First-principles data

crystal  symmetry  method  result
cubic IrAsSe  P213  PBEsol  K_0 175 GPa
monoclinic Ag2Mn3O8  C2/m  r2SCAN+U  crystallographic density D_x 5.77 g/cm3; energy relative to competing phases 36 meV per atom; electronic density of states at the Fermi level N(E_F) 0.21 per eV per atom